Simulation summary

Q: What does DFT (r2SCAN) give for monoclinic YC2 (space group C2/m, no. 12)?
A: The vib. entropy (50 K) is 2.4 J/(mol K), the vib. entropy (100 K) is 12.0 J/(mol K), the vib. entropy (200 K) is 34.2 J/(mol K), the vib. entropy (298 K) is 53.1 J/(mol K), the vib. entropy (600 K) is 94.8 J/(mol K) and the vib. entropy (1000 K) is 129.6 J/(mol K).
Experimentally, YC2 (I4/mmm) has a standard entropy of 13 cal/(mol K) (298 K).

Task: estimate the PBEsol+DMFT result for hexagonal Hf2Ti2Al3 (space group P6/mmm, no. 191).
Answer: γ 9.751 mJ/(mol K²)

Task: estimate the PBEsol+DMFT result for hexagonal ReMo3Se8 (space group P-6m2, no. 187).
Answer: γ 13.36 mJ/(mol K²)

Q: What does DFT (r2SCAN) give for cubic LaYPdAg (space group F-43m, no. 216)?
A: The distance to the convex hull is 77 meV atom⁻¹, the cohesive energy (E_coh) is 4.27 eV atom⁻¹, the total density of states (TDOS) at EF is 0.76 per eV per atom, the bare Sommerfeld coefficient is 7.20 mJ/(mol K²) and the mass per unit volume is 7.50 g/cm3.

Task: estimate the r²SCAN, harmonic result for Sr9Mg4Sb9 (space group Pbam).
Answer: r2SCAN first phonon gap ω_top/ω_bottom (no gap = 1) 1.13, E_ZPE (r2SCAN) 21.7 meV atom⁻¹ and phonon entropy at 298 K calculated with r2SCAN 937 J/(mol K)

Task: estimate the DFT (r2SCAN) result for tetragonal ScZr2Al (space group P4/mmm, no. 123).
Answer: distance to the convex hull 32 meV atom⁻¹, cohesive energy (E_coh) 5.02 eV atom⁻¹, total density of states (TDOS) at EF 1.01 per eV per atom, bare Sommerfeld coefficient 9.48 mJ/(mol K²) and mass per unit volume 5.03 g/cm3

Q: What does PBEsol+DMFT give for tetragonal Ta3W2Co (space group P4/mmm, no. 123)?
A: The γ is 13.566 mJ/(mol K²).

Q: What does PBEsol+DMFT give for orthorhombic InRuIrSn (space group Imm2, no. 44)?
A: The γ is 4.252 mJ/(mol K²).

Task: estimate the r²SCAN+rVV10 result for melt-quenched amorphous Si22.6Sr7.4Al7O63 (remark: a learned potential made the glass).
Answer: phonon entropy Sph (T = 300 K) 1.98 k_B per atom and zero-point energy 93.7 meV atom⁻¹

Q: What does r²SCAN+rVV10 give for rhombohedral BiAuTe2 (space group R-3m, no. 166)?
A: The distance to the convex hull is 98 meV atom⁻¹, the cohesive energy (E_coh) is 2.93 eV atom⁻¹, the total density of states (TDOS) at EF is 0.36 per eV per atom, the bare Sommerfeld coefficient is 3.40 mJ/(mol K²), the mass per unit volume is 9.77 g/cm3 and the formation energy E_f calculated with spin–orbit coupling (SOC) is -0.051 eV atom⁻¹.

Q: What does DFT (r2SCAN) give for orthorhombic Sc5As4S (space group Immm, no. 71)?
A: The distance to the convex hull is 3 meV atom⁻¹, the cohesive energy (E_coh) is 5.18 eV atom⁻¹, the total density of states (TDOS) at EF is 0.20 per eV per atom, the bare Sommerfeld coefficient is 4.8 mJ/(mol K²) and the mass per unit volume is 4.63 g/cm3.

Q: What does DFT (r2SCAN) give for tetragonal ZrIr2Zn (space group P4/mmm, no. 123)?
A: The distance to the convex hull is 0.0 meV atom⁻¹, the cohesive energy (E_coh) is 6.09 eV atom⁻¹, the total density of states (TDOS) at EF is 0.21 per eV per atom, the bare Sommerfeld coefficient is 2.00 mJ/(mol K²), the mass per unit volume is 14.49 g/cm3 and the formation energy E_f calculated with spin–orbit coupling (SOC) is -0.716 eV atom⁻¹.

Task: estimate the PBEsol+DMFT result for tetragonal Y3Ru2Ni (space group P4/mmm, no. 123) (+1% biaxial strain in the (110) plane).
Answer: γ 6.336 mJ/(mol K²)

Q: What does r²SCAN+rVV10 give for monoclinic Ca2LaScSe4 (space group P2/m, no. 10)?
A: The distance to the convex hull is 88 meV atom⁻¹, the cohesive energy (E_coh) is 5.08 eV atom⁻¹, the total density of states (TDOS) at EF is 0.47 per eV per atom, the bare Sommerfeld coefficient is 8.88 mJ/(mol K²) and the mass per unit volume is 4.84 g/cm3.

Q: What does ab initio molecular dynamics (r²SCAN, at a learned potential's melting point) give for orthorhombic BaPd2In (space group Pmmn, no. 59)?
A: The latent heat of melting from ab initio MD is 60.4 kJ/mol, the relative volume change upon fusion is -2.2 %, the solid-phase volume Vs at the calculated Tm (AIMD) is 27.27 Å^3/atom, the ρ_liq at the calculated Tm (AIMD) is 7.24 g/cm3, the liquid-phase diffusion constant ⟨D⟩ averaged over all atoms at the computed melting point, from DFT-MD is 0.7 10⁻⁵ cm²/s and the AIMD density of states at the Fermi level of the liquid at the calculated melting point is 0.45 per eV and atom.

Task: estimate the DFT (r2SCAN) result for orthorhombic Ag3Au (space group Pmmn, no. 59).
Answer: distance to the convex hull 8 meV atom⁻¹, cohesive energy (E_coh) 3.06 eV atom⁻¹, total density of states (TDOS) at EF 0.26 per eV per atom, bare Sommerfeld coefficient 2.48 mJ/(mol K²), mass per unit volume 12.43 g/cm3 and formation energy E_f calculated with spin–orbit coupling (SOC) -0.049 eV atom⁻¹